{"formula": "Si2As2O7", "sg": "Fdd2", "xc": "r²SCAN", "unit cell volume (Z = 8) [Å³]": 1435}
{"formula": "IrPtNi₂Al₄", "sg": "I4mm, No. 107", "xc": "HSE", "unit cell volume [Å³]": 207.4, "number of atoms in the cell": 16}
{"formula": "Co3SeS5", "sg": "P21", "xc": "r²SCAN", "unit cell volume (Z = 2) [Å³]": 264.4}
{"formula": "CuAlBr₄", "sg": "I4̄, No. 82", "xc": "HSE", "unit cell volume [Å³]": 384.1, "number of formula units Z": 2}